r²SCAN+rVV10 predicts that cubic CdCa3S4 (Pm-3m) has a magnetic moment per formula unit of 0.00 μB.

DFT-r2SCAN predicts that monoclinic ZnCa5O6 (C2/m) has a total magnetic moment per formula unit of 0.00 Bohr magnetons.

DFT-r2SCAN gives Ga4Zr3Sn4O20 (C2/m) a magnetic moment of 0.00 μB/formula unit.

BEEF-vdW gives orthorhombic Au2Pd3V (Cmmm) (remark: not the ground state) a magnetic moment per formula unit of 2.03 μB.